When cubic CrSeI in F-43m, no. 216 is calculated with DFT-PBE, the largest atom-resolved magnetic moment is 2.89 μ_B, the saturation magnetic polarisation Js is 0.41 T and the energy of the lowest non-ferromagnetic order relative to the ferromagnetic state is 3 meV per magnetic atom.